HfAlC2 (P4/mmm) / DFT-PBEsol / lowest optical phonon frequency at Γ (imaginary shown as negative) 161.6 cm-1 / direction-averaged CLTE at 300 K 9.139 10⁻⁶/K / linear thermal expansion coefficient perpendicular to the c axis at 300 K 8.405 10⁻⁶/K / c-axis coefficient of thermal expansion (CTE) at 300 K 10.61 10⁻⁶/K / thermodynamic Grüneisen parameter γth at 300 K 1.958 / Cp(300 K) 81.52 J/(mol K)
tetragonal LaCoGeP (P4/nmm) / PBEsol+DMFT / Sommerfeld coefficient 7.352 mJ/(mol K²)
Ag3Au (Pmmm) / DFT-r2SCAN / energy above the convex hull 9 meV per atom / cohesion energy 3.06 eV per atom / Fermi-level density of states 0.26 per eV per atom / bare Sommerfeld coefficient 2.48 mJ/(mol K²) / volumetric mass density 12.48 g/cm3 / formation energy per atom including spin-orbit coupling -0.049 eV per atom
cubic Au3GaAl8 (Pm-3m) / r2SCAN, harmonic, at constant volume / Cv (r2SCAN, harmonic, T = 298 K) 271 J/(mol K)
orthorhombic Hf4Ni4BiSb3 (Fmm2) / PBEsol+DMFT / Sommerfeld coefficient 16.49 mJ/(mol K²)
orthorhombic Sr2GaSnSe5 (Cmc21) / r2SCAN+rVV10 / energy above the convex hull 37 meV per atom / cohesion energy 4.02 eV per atom / Fermi-level density of states 0.39 per eV per atom / bare Sommerfeld coefficient 8.28 mJ/(mol K²) / volumetric mass density 5.28 g/cm3 / formation energy per atom including spin-orbit coupling -1.363 eV per atom
hexagonal TaRhGa (P63/mmc) / DFT-r2SCAN / energy above the convex hull 45 meV per atom / cohesion energy 5.97 eV per atom / Fermi-level density of states 0.56 per eV per atom / bare Sommerfeld coefficient 3.99 mJ/(mol K²) / volumetric mass density 12.99 g/cm3 / formation energy per atom including spin-orbit coupling -0.553 eV per atom
monoclinic Pd5Ag7 (C2/m) / DFT-r2SCAN / energy above the convex hull 8 meV per atom / cohesion energy 3.45 eV per atom / Fermi-level density of states 0.29 per eV per atom / bare Sommerfeld coefficient 8.0 mJ/(mol K²) / volumetric mass density 11 g/cm3
trigonal Cs3Na2LaCl9 (P-3m1) / r2SCAN+rVV10 / energy above the convex hull 84 meV per atom / cohesion energy 3.61 eV per atom / Fermi-level density of states 0.47 per eV per atom / bare Sommerfeld coefficient 16.7 mJ/(mol K²) / volumetric mass density 3.16 g/cm3
Sc2SiTe (R-3m) / r2SCAN+rVV10, harmonic, at constant volume / Cv (r2SCAN, harmonic, T = 298 K) 92.0 J/(mol K)
trigonal Ba3GaPu2O9 (P-3m1) / DFT-r2SCAN / energy above the convex hull 29 meV per atom / cohesion energy 5.76 eV per atom / Fermi-level density of states 0.21 per eV per atom / bare Sommerfeld coefficient 7.3 mJ/(mol K²) / volumetric mass density 8.16 g/cm3 / formation energy per atom including spin-orbit coupling -3.066 eV per atom
hexagonal TiN (titanium nitride) (P63/mmc), started as wurtzite / PBEsol+DMFT / Sommerfeld coefficient 2.844 mJ/(mol K²) [experimental value: TiN (Fm-3m): Sommerfeld coefficient = 2.5 mJ/(mol K²) (low-temperature specific heat)]